Q: What does r2SCAN meta-GGA give for Nb8Ba5KRbO26 (space group P4/mmm)?
A: The formation energy is -3.03 eV per atom.

Q: What does r2SCAN+rVV10 give for C11H13NO3S (space group P-1)?
A: The formation energy is -0.25 eV per atom.

Q: What does r2SCAN meta-GGA give for SrBr2·H2O (space group Pnma)?
A: The formation energy is -1.77 eV per atom.
As measured, it has a formation enthalpy of -1031.4 kJ/mol for SrBr2(H2O)1 (298 K).

Task: estimate the r2SCAN meta-GGA result for RhLaCa2O6 (space group P2_1/c).
Answer: formation energy -2.45 eV per atom

Q: What does MACE-MPA-0 (machine-learned potential) give for In2Ba2O5 (space group P4/mmm)?
A: The formation energy is -2.14 eV per atom.

Task: estimate the r2SCAN meta-GGA result for Ba5Y8Zn4O21 (space group I4/m).
Answer: formation energy -3.15 eV per atom

Task: estimate the r2SCAN+rVV10 result for AlPd2 (space group Pnma).
Answer: formation energy -0.82 eV per atom

Task: estimate the optB88-vdW result for CuBaSeF (space group P4/nmm).
Answer: formation energy -2.17 eV per atom